## orthorhombic AlIn4P2N3 (space group Imm2)
PET-MAD-S 1.6 (machine-learned potential) results
cell volume V (20 atoms): 359.2 Å³

## Co3Pd3In2Bi2 (space group Pmm2)
PET-OMat-S (machine-learned potential) results
cell volume V (10 atoms): 186.9 Å³

## Ni5ZnGe3 (space group P63/mcm)
r²SCAN results
cell volume V: 214.7 Å³
number of atoms in the cell: 18
volume per atom: 11.93 Å³

## Cu2ZnSiS4 (space group Pmn21)
HSE results
cell volume V (Z = 2): 292.4 Å³
volume per atom: 18.28 Å³

## Ag2CO3 (space group P21/m)
r²SCAN results
cell volume V (12 atoms): 150.1 Å³

## LiCuAl2Se4 (space group I-4)
PET-MAD-S 1.6 (machine-learned potential) results
cell volume V: 357.1 Å³
number of formula units Z: 2

## monoclinic Au2LiPt (space group P2/m)
GGA-PBEsol results
cell volume V (12 atoms): 186.4 Å³

## cubic CuCo2S4 (space group Fd-3m)
SevenNet-0 (machine-learned potential) results
cell volume V: 852.2 Å³
number of atoms in the cell: 56

## cubic BaSrTi2O6 (BST 50/50) (space group Fm-3m)
PET-OMAD-S+D3(BJ) (machine-learned potential) results
cell volume V: 477.2 Å³
number of atoms in the cell: 40

## cubic Pt2TiLi (space group Fm-3m)
GGA-PBE results
cell volume V: 233.5 Å³
number of formula units Z: 4

## hexagonal Zn5Ca (space group P6/mmm)
r²SCAN results
cell volume V (Z = 1): 102.8 Å³

## rhombohedral Hg4S2SeTe (space group R3m)
GGA-PBEsol results
cell volume V (hexagonal axes): 680.8 Å³
number of formula units Z: 3

## BaHgCu2P2 (space group P-3m1)
SevenNet-0 (machine-learned potential) results
remark: doubtful: it relaxed to a cell whose proportions differ from the given one's by over 8%
cell volume V: 124.9 Å³
number of atoms in the cell: 6
volume per atom: 20.82 Å³

## tetragonal Sn2In (space group I4/mmm)
TM results
cell volume V (6 atoms): 153.3 Å³

## orthorhombic IrTiSi2 (space group Pmn21)
PET-OMat-S (machine-learned potential) results
cell volume V (Z = 2): 113.9 Å³

## orthorhombic IrGe (space group Pnma)
GGA-PBEsol results
cell volume V (Z = 4): 123.4 Å³
volume per atom: 15.42 Å³